{"formula": "Cd3Se2S", "sg": "Cc", "case": "at 300 K", "xc": "r²SCAN+rVV10", "lattice thermal conductivity (a) [W/(m K)]": 5.4, "lattice thermal conductivity (b) [W/(m K)]": 4.8, "lattice thermal conductivity (c) [W/(m K)]": 5.2}
{"formula": "TiMoReS₆", "sg": "Cm", "case": "at 1.5 GPa", "xc": "HISS", "density of states within about 0.2 eV of the Fermi level [states/eV per atom]": 0.102}
{"formula": "ScHfIrPt", "sg": "F-43m", "xc": "r²SCAN", "interband ε2 (0.5 eV)": 93, "interband ε2 (0.75 eV)": 23, "interband ε2 (1 eV)": 12, "interband ε2 (1.25 eV)": 11, "interband ε2 (1.5 eV)": 10, "interband ε2 (2 eV)": 5.2}
{"formula": "Sr₅SeS₄", "sg": "C2/m", "case": "Seᵢ, under the most favorable growth conditions for the defect", "xc": "r²SCAN+rVV10 with HSE06 band edges", "remark": "further charges may be stable", "formation energy with Fermi level at valence band top (charge +2) [eV]": 1.09, "formation energy with Fermi level at valence band top (charge -1) [eV]": 5.47}
{"formula": "La2NiGeO6", "sg": "C2/m", "xc": "r²SCAN+U shifted to the HSE06 gap", "refractive index at 589 nm (nearly perpendicular to the bc plane)": 2.11, "refractive index at 589 nm (along b)": 2.12, "refractive index at 589 nm (at 3° from c)": 2.16}
{"formula": "a-Al₀.₆₂Ba₀.₂Si₀.₁₈O₀.₈₄N₀.₄₃", "xc": "r²SCAN+rVV10", "remark": "a learned potential made the glass", "electronic dielectric constant": 3.34, "static dielectric constant": 10.4}
{"formula": "HfAg₈", "sg": "I4/mmm", "xc": "r²SCAN", "remark": "without LO-TO splitting", "highest zone-center phonon [cm⁻¹]": 144}
{"formula": "baddeleyite-type hafnia", "case": "(Hᵢ–V_{O}) defect complex", "xc": "PBE0", "binding energy (positive if they attract) (v_O(+2) + H_i(+1) → v_O–H_i(+3)) [eV]": -0.25, "binding energy (positive if they attract) (v_O(0) + H_i(-1) → v_O–H_i(-1)) [eV]": 0.75, "binding energy (positive if they attract) (v_O(-1) + H_i(-1) → v_O–H_i(-2)) [eV]": 0.63}